r2SCAN predicts that CoPd<sub>9</sub>Zn<sub>2</sub> (space group P4/mmm, no. 123) has an energy above hull of 41 meV/atom, a cohesive energy of 3.92 eV/atom, a states at Fermi level of 0.99 per eV per atom, an unenhanced Sommerfeld coefficient of 28.0 mJ/(mol K²) and a density of 11.01 g/cm³.